Simulation summary

CdSiP2 [I-42d] | r2SCAN | rms atomic displacement of cadmium per Cartesian direction at 298 K: 0.108 Å | rms atomic displacement of silicon per Cartesian direction at 298 K: 0.081 Å | rms atomic displacement of phosphorus per Cartesian direction at 298 K: 0.086 Å